Computed values

Within r²SCAN+rVV10, C2H6Br2S (space group P21/c) is found to have a shortest C–H bond length of 1.09 Å, a shortest C–S bond length of 1.79 Å, a shortest S–Br bond length of 2.35 Å and a shortest Br–Br distance of 2.70 Å. monoclinic CuAu3ZnGa (space group P21/m) was studied in r2SCAN, where its 450 nm reflectance equals 66 %, its 550 nm reflectance equals 72 %, its 633 nm reflectance equals 74 % and its 650 nm reflectance equals 75 %. tetragonal LuCo4B4 (space group P42/nmc) was studied in r2SCAN, where its average net Bader charge per Lu atom equals 1.77 e, its average net Bader charge per Co atom equals -0.02 e and its average net Bader charge per B atom equals -0.42 e. I substituting for Se in Co3Sn2Se2 (space group R-3m) (1 in 8) was studied in PET-OMat-S (machine-learned potential), where its ΔE_sub equals 1.61 eV. An argon interstitial in 4H-silicon carbide was studied in r²SCAN with HSE06 band edges, where its N_unpaired (q = +2) equals 0.00, its N_unpaired (q = +1) equals 1 and its N_unpaired (q = 0) equals 0.00. orthorhombic CaMg4Pd (space group Pmma) was studied in r2SCAN, where its real part of the dielectric function at 633 nm equals -13 and its Im(ε) at 633 nm equals 13. rhombohedral In2Mo15Se19 (space group R-3c) was studied in r2SCAN, where its plasma frequency ω_p equals 0.89 eV, its √⟨v_F²⟩ equals 1.19 ×10⁵ m/s, its interconnect figure of merit ρλ equals 77.0 ×10⁻¹⁶ Ω m², its min. plasma freq. equals 0.35 eV, its maximum plasma frequency equals 1.07 eV and its ρ_0λ along the best axis equals 54.7 ×10⁻¹⁶ Ω m². Within PBEsol+DMFT, tetragonal Mn2Mo3Pt2Ni3 (space group P4/mmm) (+1% (110) biaxial strain) is found to have a largest lasting magnetic moment of any d shell in the paramagnetic regime of 3.569 Bohr magnetons and a maximum equal-time d-shell moment of 3.724 Bohr magnetons.